## ThFe2 (space group No. 227)
r2SCAN results
conventional cell volume: 417.4 Å³
number of formula units Z: 8
volume per atom: 17.39 Å³

## ZrRu6Ge3Si3 (space group No. 187)
PBEsol results
conventional cell volume: 191.4 Å³
number of atoms in the cell: 13

## Pt5Au (space group No. 123)
PET-OMat-S (machine-learned potential) results
conventional cell volume: 95.80 Å³
number of formula units Z: 1

## WMnFeGa (space group No. 215)
N12 results
conventional cell volume: 198.6 Å³
number of atoms in the cell: 16
volume per atom: 12.41 Å³

## Rh4AuIn3 (space group No. 123)
BEEF-vdW results
conventional cell volume: 136.4 Å³
number of atoms in the cell: 8

## Ho3Mg3RhAu2 (space group No. 189)
PBE results
conventional cell volume (9 atoms): 198.6 Å³

## Ba17Ca9SnO27 (space group No. 156)
PBE0 results
conventional cell volume: 1001 Å³
number of atoms in the cell: 54
volume per atom: 18.53 Å³

## ordered In0.625Al0.375As (space group No. 8)
HSE06 results
conventional cell volume: 839.2 Å³
number of atoms in the cell: 32